## rock-salt yttrium nitride
PBEsol results
unit cell volume: 114.4 Å³
number of atoms in the cell: 8

## Tl2Pt3S4 [Immm]
r2SCAN+rVV10 results
unit cell volume: 370.6 Å³
number of formula units Z: 2

## NbRu2RhAl2 [P2/m]
MS-PBEl results
unit cell volume: 85.35 Å³
number of formula units Z: 1
volume per atom: 14.22 Å³

## Hf2SeS3 [P-3m1]
r2SCAN+rVV10 results
unit cell volume: 277.4 Å³
number of formula units Z: 2

## silver [Fm-3m]
SCC-DFTB (tight binding) results
unit cell volume (4 atoms): 77.04 Å³

## MoSn2 [P6222]
LDA results
unit cell volume: 168.4 Å³
number of formula units Z: 3

## Ni3CoO6 [Pc]
r2SCAN results
unit cell volume: 176.0 Å³
number of atoms in the cell: 20

## indium sulfide [C2/m]
r2SCAN results
unit cell volume: 464.2 Å³
number of atoms in the cell: 20

## Fe2Ru4InGa [P4/mmm]
SevenNet-l3i5 (machine-learned potential) results
unit cell volume: 114.9 Å³
number of formula units Z: 1

## Ba31YO31N [P4mm]
r2SCAN0 results
unit cell volume: 1334 Å³
number of atoms in the cell: 64
volume per atom: 20.84 Å³

## lithium cyanide [Pmmn]
HSE06 results
unit cell volume (6 atoms): 72.48 Å³
volume per atom: 12.08 Å³

## CaAuBi [F-43m]
PET-OMAD-S (machine-learned potential) results
unit cell volume: 320.1 Å³
number of atoms in the cell: 12

## Li2AgCrF6 [P21/c]
PBE+U results
unit cell volume: 245.4 Å³
number of atoms in the cell: 20

## Au2HgSiS2Se2 [Fmm2]
PET-MAD-S 1.6+D3(BJ) (machine-learned potential) results
unit cell volume: 741.0 Å³
number of atoms in the cell: 32

## K2BrI [P4/mmm]
PET-OMat-S (machine-learned potential) results
unit cell volume: 169.7 Å³
number of atoms in the cell: 4

## TaWMoP3 [P-6]
PBEsol results
unit cell volume: 87.79 Å³
number of formula units Z: 1

## ScZnInC2 [P-4m2]
PBE results
unit cell volume: 78.67 Å³
number of formula units Z: 1
volume per atom: 15.73 Å³

## ScNbSn4 [F222]
PET-OMAD-S (machine-learned potential) results
unit cell volume: 511.8 Å³
number of formula units Z: 4

## KCrSi3O8 [P-1]
PBE+U results
unit cell volume: 342.2 Å³
number of atoms in the cell: 26

## CoIrGe2Si2 [R-3m]
r2SCAN+rVV10 results
unit cell volume (hexagonal axes): 266.0 Å³
number of formula units Z: 3

## Cs3TlV2O6F2 [P21/m]
r2SCAN results
unit cell volume (Z = 2): 594.2 Å³

## C54 TiSi2 [Fddd]
PBE results
unit cell volume (Z = 8): 340.0 Å³
volume per atom: 14.17 Å³

## scheelite-type lead tungstate
r2SCAN results
unit cell volume (24 atoms): 362.2 Å³

## PbHgSSe [P3m1]
LDA results
unit cell volume: 122.3 Å³
number of formula units Z: 1